formula, space group, functional, result
O2PbZr3, "P-4m2, tetragonal", r²SCAN+rVV10, volume of the unit cell (72 atoms) 1228 Å³
MoS3, "Imma, orthorhombic", PET-MAD-S 1.6 (machine-learned potential), volume of the unit cell (Z = 4) 304.6 Å³
Br2MnP2V, "Pm, monoclinic", PBEsol, volume of the unit cell 105.8 Å³; number of atoms in the cell 6
CdLi2SnTe4, "I-42m, tetragonal", MACE-MPA-0 (machine-learned potential), volume of the unit cell 537.3 Å³; number of atoms in the cell 16